Simulation summary

Task: estimate the r²SCAN result for Mg2ZrO3 in #194.
Answer: net moment 0.00 μB/atom